Task: estimate the MACE-MPA-0 (machine-learned potential) result for PtSeO4 (I-4).
Answer: energy of formation -0.52 eV/atom

Q: What does r²SCAN give for Y3RhAu2Zn3 (P-62m)?
A: The nearest neighbours (Rh–Zn) is 2.62 Å, the nearest neighbours (Au–Zn) is 2.83 Å and the nearest neighbours (Y–Rh) is 2.86 Å.